With DFT-r2SCAN, we obtain for largely disordered Mg3V on amorphous Al2O3 with 7 O/nm² between them (remark: a learned potential made the glass) a work function of the parted electrode of 3.428 eV.
With DFT-r2SCAN, we obtain for the Pd3Mo/HfO2 interface (remark: a learned potential made the glass) a work function of the parted electrode of 4.583 eV and a unrelaxed work of separation of 1.242 J/m².
With DFT-r2SCAN, we obtain for the Fe3Bi/Al2O3 interface (remark: a learned potential made the glass) a work function of the parted electrode of 4.13 eV and a unrelaxed work of separation of 0.230 J/m².
With DFT-r2SCAN, we obtain for the crystalline Nb/HfO2 interface, with 7 O/nm² at the interface (remark: a learned potential made the glass) a work function of the parted electrode of 4.854 eV and a unrelaxed work of separation of 2.263 J/m².
Calculations on Pd3Hf on amorphous Al2O3 with DFT-r2SCAN (remark: a learned potential made the glass) yield a work function of the parted electrode of 4.25 eV and a unrelaxed work of separation of 1.52 J/m².
With DFT-r2SCAN, we obtain for CaTa on amorphous ZrO2 (remark: a learned potential made the glass) a work function of the parted electrode of 2.958 eV and a unrelaxed work of separation of 3.419 J/m².
Calculations on Be3Hf on amorphous ZrO2 with DFT-r2SCAN (remark: a learned potential made the glass) yield a work function of the parted electrode of 3.832 eV and a unrelaxed work of separation of 3.940 J/m².
Calculations on the Sr/HfSiO4 interface with DFT-r2SCAN (remark: a learned potential made the glass) yield a work function of the parted electrode of 2.569 eV.
With DFT-r2SCAN, we obtain for the Mo3Ir/ZrO2 interface (remark: a learned potential made the glass) a work function of the parted electrode of 4.11 eV and a unrelaxed work of separation of 2.74 J/m².
With DFT-r2SCAN, we obtain for the crystalline WAlN2/ZrO2 interface, with 2 O/nm² at the interface (remark: a learned potential made the glass) a work function of the parted electrode of 4.799 eV and a unrelaxed work of separation of 4.652 J/m².
Calculations on the Ba3Pt/Al2O3 interface with DFT-r2SCAN (remark: a learned potential made the glass) yield a work function of the parted electrode of 2.27 eV.
Calculations on the Hf3Ni/HfO2 interface with DFT-r2SCAN (remark: a learned potential made the glass) yield a work function of the parted electrode of 3.62 eV and a unrelaxed work of separation of 3.78 J/m².
Calculations on the Ti3Be/HfO2 interface with DFT-r2SCAN (remark: a learned potential made the glass) yield a work function of the parted electrode of 3.64 eV and a unrelaxed work of separation of 3.94 J/m².
Calculations on the crystalline V3ScN4/Al2O3 interface with DFT-r2SCAN (remark: a learned potential made the glass) yield a work function of the parted electrode of 2.925 eV and a unrelaxed work of separation of 1.319 J/m².